Computed values

At the r²SCAN+rVV10 level, calcium gallium phosphide (CaGa<sub>2</sub>P<sub>2</sub>) [P6<sub>3</sub>/mmc, No. 194] shows a cell volume of 207.2 Å³, a number of atoms in the cell of 10 and a volume per atom of 20.72 Å³.

According to PET-OMAD-S (machine-learned potential), Au<sub>3</sub>La<sub>3</sub>SbAs<sub>2</sub>H<sub>3</sub> [R3, No. 146] has a cell volume (hexagonal axes) of 683.4 Å³ and a number of atoms in the cell of 36.

According to DFT (r2SCAN), SnPt<sub>2</sub>SiS<sub>2</sub> [P2<sub>1</sub>, No. 4] has a cell volume of 215.6 Å³ and a number of formula units Z of 2.

According to PBEsol+D3(BJ), Au2Mg [I4/mmm] has a cell volume of 99.62 Å³, a number of formula units Z of 2 and a volume per atom of 16.60 Å³.

According to DFT-LDA, intermetallic TaNb<sub>5</sub>Co<sub>2</sub> [I4/mmm, No. 139] has a cell volume of 245.7 Å³ and a number of formula units Z of 2.

At the DFT (r2SCAN) level, strontium platinum oxide (SrPt<sub>2</sub>O<sub>6</sub>) [P-31m, No. 162] shows a cell volume of 127.2 Å³, a number of atoms in the cell of 9 and a volume per atom of 14.13 Å³.

At the DFT (PBEsol) level, Ni2AgIn [P-3m1] shows a cell volume of 193.0 Å³ and a number of atoms in the cell of 12.

According to DFT (r2SCAN), intermetallic Y<sub>5</sub>PtAu<sub>4</sub> [P4/mmm, No. 123] has a cell volume of 226.5 Å³, a number of formula units Z of 1 and a volume per atom of 22.65 Å³.

According to WC, RbAgSc2S4 [P-6m2] has a cell volume (Z = 1) of 168.4 Å³ and a volume per atom of 21.05 Å³.

According to DFT-LDA, cesium beryllium phosphide (Cs<sub>4</sub>BeP<sub>2</sub>) [R-3m, No. 166] has a cell volume (hexagonal axes) of 770.3 Å³ and a number of atoms in the cell of 21.

At the DFT (PBE) level, Ca<sub>5</sub>B<sub>3</sub>O<sub>9</sub>F [Cm, No. 8] shows a cell volume of 465.5 Å³ and a number of formula units Z of 2.

At the MACE-MPA-0 (machine-learned potential) level, TiSi<sub>2</sub>O<sub>6</sub> [C222, No. 21] shows a cell volume of 286.7 Å³ and a number of formula units Z of 2.

At the DFT (r2SCAN) level, intermetallic La<sub>2</sub>Ru<sub>3</sub> [Fdd2, No. 43] shows a cell volume of 892.4 Å³ and a number of atoms in the cell of 40.

According to r²SCAN+rVV10, C<sub>4</sub>H<sub>12</sub>N<sub>4</sub>O<sub>6</sub> [C2/c, No. 15] has a cell volume of 861.1 Å³, a number of atoms in the cell of 104 and a volume per atom of 8.280 Å³.

At the DFT (r2SCAN) level, cadmium bismuth chloride (Cd<sub>2</sub>BiCl) [R3m, No. 160] shows a cell volume (hexagonal axes, 12 atoms) of 419.2 Å³.

According to DFT (r2SCAN), K2TlIn3O6 [C2/m] has a cell volume of 356.6 Å³, a number of atoms in the cell of 24 and a volume per atom of 14.86 Å³.

According to rev-vdW-DF2, NaOH·H<sub>2</sub>O [Pc, No. 7] has a cell volume of 103.8 Å³ and a number of atoms in the cell of 12.

According to SG4, La9Co2Sn3 [P-3m1] has a cell volume of 402.9 Å³ and a number of atoms in the cell of 14.

At the DFT (PBE) level, cobalt copper telluride (Co<sub>3</sub>CuTe<sub>4</sub>) [P2/m, No. 10] shows a cell volume (8 atoms) of 148.0 Å³.

According to PBE+U, lanthanum vanadium oxide (La<sub>4</sub>V<sub>6</sub>O<sub>19</sub>) [C2, No. 5] has a cell volume of 715.1 Å³ and a number of formula units Z of 2.

According to DFT (PBE), tantalum niobium sulfide (TaNbS<sub>5</sub>) [I4mm, No. 107] has a cell volume (Z = 2) of 482.6 Å³.

According to DFT (PBEsol), MnP-type platinum monogermanide has a cell volume (Z = 4) of 129.3 Å³.

According to DFT (r2SCAN), GaTa3N6 [Cm] has a cell volume (20 atoms) of 279.0 Å³.

According to r²SCAN+rVV10, sodium copper iodide (NaCu<sub>3</sub>I<sub>4</sub>) [P-43m, No. 215] has a cell volume of 239.6 Å³, a number of formula units Z of 1 and a volume per atom of 29.95 Å³.